Task: estimate the PET-OMAD-S (machine-learned potential) result for CsLiS [P-6m2] (remark: without LO-TO splitting).
Answer: maximum zone-center phonon frequency (no LO-TO splitting) 359 cm⁻¹

Q: What does r2SCAN + spin-orbit coupling give for electrons in C6H8O4Zn [P-1] (remark: The electrons are so heavy that they may hop rather than move in bands, which the calculation assumes)?
A: The largest ratio of power factor to scattering time at 300 K is 8.5 ×10¹⁰ W/(m K² s).

Task: estimate the r2SCAN+rVV10 result for Sr3NI3 [C2/m].
Answer: avg. Bader charge (Sr) 1.47 e, avg. Bader charge (N) -1.93 e and avg. Bader charge (I) -0.83 e

Q: What does r2SCAN+rVV10 give for the face-centered cubic Al(100)/cubic CoSi(100) interface, lattice match 3?
A: The work of separation (WoS) is 2.77 J m-2, the minimum distance across the interface d_min is 2.27 Å and the junction contact potential is -0.0664 eV.

Q: What does r2SCAN+U+rVV10 give for NaTl2CrBr6 [P21/c]?
A: The net magnetization is 0.30 μB/atom.

Q: What does r2SCAN+rVV10 give for CsK2I3 [Immm]?
A: The effective mass of electrons is 0.36 m0.

Q: What does r2SCAN with HSE06 band edges give for the point defect O_i in M-type HoTaO4 (under the most favorable growth conditions for the defect)?
A: The E_form at the VBM (q = +2) is 1.29 eV, the E_form at the VBM (q = +1) is 1.82 eV, the E_form at the VBM (q = 0) is 2.69 eV, the E_form at the VBM (q = -1) is 5.59 eV and the E_form at the VBM (q = -2) is 8.24 eV.

Q: What does r2SCAN give for Ti2PdPt [C2/m]?
A: The average distance between Pt and its 12 nearest neighbours is 2.794 Å and the average distance between Pd and its 12 nearest neighbours is 2.797 Å.

Task: estimate the r2SCAN result for Co3Se8 [R-3].
Answer: Co 3d PDOS at E_F (states/eV/Co atom) 0.26 and Se 4p PDOS at E_F (states/eV/Se atom) 0.078

Q: What does r2SCAN+rVV10 shifted to the HSE06 gap give for Cs3La2AcS6 [C2/m]?
A: The threshold energy for direct absorption of 1 per micrometer is 3.55 eV, the theoretical absorption edge offset above E_g is 0.14 eV, the threshold energy for direct absorption of 10 per micrometer is 3.77 eV, the α_direct at λ = 589 nm is 0.00 per μm and the ideal solar cell efficiency for a 0.5 μm thick absorber with direct absorption only is 1.0 %.

Q: What does r2SCAN+rVV10 give for Tl2RhBr6 [Fm-3m]?
A: The density of states at the Fermi energy is 0.77 per eV per atom.

Q: What does r2SCAN give for Pt2WO4 [C2/c]?
A: The electrical resistivity of a square nanowire 8 nm wide at 300 K (r2SCAN) is 13.5 μΩ-cm.

Task: estimate the r2SCAN + spin-orbit coupling result for n-type carriers in SrGa2O4 [P21/c].
Answer: S (300 K, doping 1e+18 cm⁻³) -366 uV/K, S (300 K, doping 1e+19 cm⁻³) -179 uV/K and S (300 K, doping 1e+20 cm⁻³) -52 uV/K

Task: estimate the r2SCAN result for NaLi3Ru2O6 [C2/m].
Answer: nearest-neighbour bond length d(Ru–O) 1.97 Å, nearest-neighbour bond length d(Li–O) 1.99 Å and nearest-neighbour bond length d(Na–O) 2.24 Å

Q: What does r2SCAN give for NbWFe4 [P-3m1]?
A: The Nb 4d PDOS at E_F (states/eV/Nb atom) is 1.59, the W 5d PDOS at E_F (states/eV/W atom) is 0.64 and the Fe 3d PDOS at E_F (states/eV/Fe atom) is 0.54.

Task: estimate the r2SCAN result for Zr6PTe2 [P-62m].
Answer: cell volume per atom 21.2 A^3/atom